DFT results

TeO3 (Pnma); r2SCAN meta-GGA; unit-cell volume (16 atoms) 188.8 Å³
AgGaS2 (silver thiogallate) (Amm2); r2SCAN meta-GGA; volume of the conventional unit cell 157.2 Å³; number of formula units Z 2
SmNiB4 (I4/mmm); DFT (PBE); unit-cell volume 497.8 Å³; number of formula units Z 8; volume per atom 10.37 Å³
TaW3S5Te3 (P3m1); r²SCAN+D3(BJ); volume of the conventional unit cell (Z = 1) 250.4 Å³
Ba2ZrTiO6 (P4mm); MACE-MPA-0 (machine-learned potential); unit cell volume 144.7 Å³; number of atoms in the cell 10; volume per atom 14.47 Å³
Sc2Ti5MoN8 (C2/m); r2SCAN meta-GGA; conventional cell volume (Z = 2) 317.8 Å³
HfAl2Ge (I4/mmm); DFT (PBE); volume of the unit cell 138.1 Å³; number of formula units Z 2
ZrMoCN (R3m); MACE-MPA-0 (machine-learned potential); volume of the unit cell (hexagonal axes) 135.9 Å³; number of formula units Z 3